Calculated properties

1. PtN₂O₂ (R-3m), ε_biax = +4.5% in the (0001) plane: HSE06+D3 calculated band gap Eg 2.7 eV
2. PbLuF5 (C2/c): r2SCAN + spin-orbit coupling valence-band spin splitting 0.00 meV, valence-band spin-splitting coefficient α 0.00 eV Å, spin splitting of the conduction band 0.00 meV, CB spin-splitting coefficient α 0.00 eV Å
3. potassium hexafluoroaurate (KAuF₆) (R-3m), (10-10) surface, top layer F, then 2 F and KAu: DFT (r2SCAN) surface energy 0.1 J m⁻²
4. Be₁₃Eu (Fm-3c): DFT (r2SCAN) modulus of rigidity (G) 126 GPa, Young modulus 268 GPa, Poisson's ratio ν 0.07, D_calc 3.28 g cm⁻³, bulk modulus under hydrostatic loading 103 GPa, elastic anisotropy index Aᵁ 0.02; vs lab value: density = 3.282 g/cm³ (X-ray density)
5. CaAg2TiS4 (I-42m): DFT (r2SCAN) C11 75.2 GPa, C12 56.9 GPa, C13 48.2 GPa, C33 48.1 GPa, C44 12.4 GPa, C66 6.6 GPa
6. MgSr₂SbO₆ (Fm-3m), 121Sb Mössbauer spectroscopy: DFT (r2SCAN) chemical isomer shift of antimony with respect to InSb 8.93 mm/s, quadrupole coupling eQV_zz at the Sb site 0.00 mm/s
7. ZnPd₆Mo (P4/mmm): DFT (r2SCAN) total magnetic moment per atom 0.0 Bohr magnetons per atom
8. Ti₆Sr₂O₁₃ (C2/m), oxygen 1s core state, reference: IrO2, in space group 136: DFT (r2SCAN) initial-state contribution to the core-level shift -0.25 eV
9. Nb₅Se₈ (C2/m): DFT (r2SCAN) plasma frequency 1.63 eV, RMS Fermi velocity 2.49 ×10⁵ m/s, ρ·λ 50.7 ×10⁻¹⁶ Ω m², ħω_p,min 1.17 eV, highest plasma frequency ωp in any direction 2.27 eV, best-axis ρλ 26.8 ×10⁻¹⁶ Ω m²
10. VAl₄O₇ (Cmcm): hybrid DFT (HSE06) largest magnitude of the magnetisation integrated over one V-centred atomic sphere 2.27 μB
11. Mg2MoO5 (C2/m): hybrid DFT (HSE06) calculated band gap Eg 4.3 eV
12. PtV₈Nb₃ (R3m): DFT (r2SCAN) real part of the relative permittivity at 633 nm -0.95, imaginary permittivity ε″ at 633 nm 34
13. VTaO₅ (P2₁/c), hydrogen interstitial (Hᵢ), under the most favorable growth conditions for the defect: r2SCAN with HSE06 band edges (remark: further charges may be stable) ΔEf(q = +1) with the Fermi energy at the VBM -2.51 eV, ΔEf(q = 0) with the Fermi energy at the VBM 0.68 eV
14. hafnon (hafnium silicate), oxygen self-interstitial (Oᵢ): r2SCAN with HSE06 band edges (remark: further charges may be stable) number of unpaired spins in charge state +1 1, number of unpaired spins in charge state 0 0.00, number of unpaired spins in charge state -1 1, number of unpaired spins in charge state -2 0.00
15. C₄H₁₂O₃Si (P2₁/c): r2SCAN+rVV10 electron occupation of the 2p subshell per oxygen atom 4.8, O 2p-band center vs. VBM (occupied states) -3.35 eV
16. Zn₂Cd₂S₃Te (R3m), ε_biax = -3% in the (0001) plane: SG4 mean atomic volume 23 A^3/atom
17. Pb₃Ge₂S₃Se₂ (R3m): PET-MAD-S 1.6 (machine-learned potential) lowest zone-centre optic mode frequency (negative when imaginary) 22.24 1/cm
18. MnNiTe (F-43m): DFT (r2SCAN) (remark: the magnetic order is undecided) total magnetic moment per atom 1.7 Bohr magnetons per atom
19. CaSr₂BN₃ (P4/mmm): rSCAN calculated band gap Eg 1.2 eV
20. In₅MnLa (P4/mmm): WC electronic density of states near the Fermi level (within about 0.4 eV) 0.594 states/eV per atom, spin polarisation near the Fermi level -26.58 %, maximum local spin moment 3.063 μB
21. SrRbGeCl₅ (C2/c): r2SCAN+rVV10 shifted to the HSE06 gap n(0) 1.73, high-frequency relative permittivity 3.01, real refractive index (589 nm) 1.77, long-wavelength Δn 0.069, 589 nm birefringence 0.080, Abbe number 26
22. La3YO6 (Ia-3), La 3d5/2 core level: hybrid DFT (HSE06) binding energy relative to the valence band maximum 826.69 eV
23. K4AgPu3S8 (C2/m): r2SCAN+rVV10 Bader partial charge averaged over K sites 0.80 e, Bader partial charge averaged over Ag sites 0.50 e, Bader partial charge averaged over Pu sites 1.93 e, Bader partial charge averaged over S sites -1.19 e
24. SnCdPb₂Te₄ (R3m), at p = 1 GPa: hybrid DFT (HSE06) calculated minimum vertical band gap 0.917 eV
25. Ga₂NAs (P-4m2): DFT (PBEsol) mean atomic volume 16 A^3/atom
26. Pb3Hg2SSe4 (R3m): HISS mean atomic volume 34 A^3/atom
27. SbTe (Imm2): r2SCAN+rVV10 quasi-static Q_LSPR (−ε1/ε2) at 633 nm 0.23, absorptance averaged over the solar spectrum in the opaque limit 43 %, visible light transmittance of a 10 nm film 21 %, energy width ΔE of the hyperbolic window 0.00 eV, mean ε2 over 800–2500 nm (interband only, no Drude term) 38
28. AlGaSb (Al content 93.75%)–In₀.₀₆₂₅Al₀.₉₃₇₅As₀.₂₅Sb₀.₇₅ heterointerface, pseudomorphic on InAs(001): HSE06 + spin-orbit coupling barrier height for electrons going from the first layer to the second layer -0.073 eV, barrier height for holes going from the first layer to the second layer 0.145 eV, calculated bandgap of the first layer 1.387 eV, calculated bandgap of the second layer 1.459 eV
29. Cu₂SnTe₃(010)/PrOBr(001) stack: r2SCAN+rVV10 shortest nearest-neighbour distance across the interface 3.47 angstrom, interface dipole Δ 0.0821 eV
30. TiPd₂Te₆ (C2/m): r2SCAN+rVV10 dNN(Pd–Te) 2.67 angstrom, dNN(Ti–Te) 2.76 angstrom
31. PtFeSr₄O₈ (Cmmm): r2SCAN+U (remark: without LO-TO splitting) ω_max(Γ) 637 1/cm
32. USr₂Tl₃S₆ (C2/m): r2SCAN+rVV10 bulk/shear modulus ratio 1.89, longitudinal wave velocity 3.40 km s⁻¹, vt 1.89 km s⁻¹, average acoustic velocity 2.11 km s⁻¹, Debye temperature θD 207 K, κ_min 0.44 W/m-K